Compound	Symmetry	Theory	Remark	Result
LaInSe2	R3m	PET-OMAD-S (machine-learned potential)	-	cell volume (hexagonal axes) 363.4 Å³; number of formula units Z 3
PdAs2	Pnnm	r²SCAN+rVV10	-	unit-cell volume (Z = 2) 111.7 Å³; volume per atom 18.62 Å³
LiNd2RhO6	P21/c	r²SCAN	-	unit-cell volume (20 atoms) 237.6 Å³
monoclinic C2H10Ce2F10N2	C2/c, monoclinic	r²SCAN+rVV10	-	volume of the unit cell 959.9 Å³; number of atoms in the cell 104
tetragonal niobium(IV) sulfide (NbS2)	I4_1/amd, tetragonal	PBEsol	-	volume of the conventional unit cell 221.2 Å³; number of formula units Z 4
Ag2HgGeS2TeSe	P1	PBEsol	-	cell volume (Z = 1) 200.2 Å³
orthorhombic K2SICl3Br2	Fmm2, orthorhombic	LDA	-	unit cell volume (Z = 4) 971.0 Å³
rock-salt lanthanum mononitride	Fm-3m, cubic	r²SCAN+rVV10	-	conventional cell volume (Z = 4) 148.0 Å³
orthorhombic Zn3Y	Cmcm, orthorhombic	r²SCAN	-	conventional cell volume (Z = 4) 294.1 Å³
Lu	P63/mmc	PBEsol	-	unit cell volume (2 atoms) 55.05 Å³
monoclinic MnSSe	P2/m, monoclinic	rev-vdW-DF2	-	unit cell volume 111.0 Å³; number of formula units Z 2; volume per atom 18.49 Å³
Sr2CaAu	P4mm	MS-B86bl	-	volume of the unit cell (Z = 1) 155.6 Å³; volume per atom 38.90 Å³
tetragonal Pb2Au2La	I4/mmm, tetragonal	r²SCAN	-	unit cell volume (Z = 2) 269.0 Å³
monoclinic ZrGe7O16	C2, monoclinic	PBEsol	-	volume of the unit cell 781.9 Å³; number of atoms in the cell 48
monoclinic Ti2YCaO6	P2_1, monoclinic	r²SCAN+U	-	cell volume V 228.4 Å³; number of formula units Z 2; volume per atom 11.42 Å³
chalcopyrite cadmium tin diphosphide	-	optB88-vdW	-	volume of the conventional unit cell (16 atoms) 425.8 Å³
rhombohedral In3NiO6	R3, rhombohedral	r²SCAN+U	-	volume of the conventional unit cell (hexagonal axes, Z = 3) 354.6 Å³
tetragonal Ag4SiTe5	I4, tetragonal	r²SCAN+rVV10	-	unit-cell volume (Z = 2) 490.0 Å³; volume per atom 24.50 Å³
orthorhombic AgPd	Pmma, orthorhombic	PET-OMAD-S (machine-learned potential)	-	conventional cell volume (Z = 2) 62.12 Å³
triclinic Pt4Rb2Se3S3	P1, triclinic	r²SCAN	-	unit cell volume 308.5 Å³; number of formula units Z 1; volume per atom 25.71 Å³
BaPtSb3	Fmm2	MACE-MPA-0 (machine-learned potential)	doubtful: it relaxed to a cell whose proportions differ from the given one's by over 8%	volume of the unit cell 575.4 Å³; number of atoms in the cell 20
tetragonal SnAg2CaTe4	I-42m, tetragonal	r²SCAN	-	volume of the unit cell (16 atoms) 575.5 Å³
rhombohedral InBi3Te4	R-3m, rhombohedral	r²SCAN+rVV10	-	cell volume V (hexagonal axes) 1606 Å³; number of atoms in the cell 48; volume per atom 33.46 Å³
PbFCl-type lanthanum fluoroselenide	-	r²SCAN	-	unit cell volume 123.9 Å³; number of formula units Z 2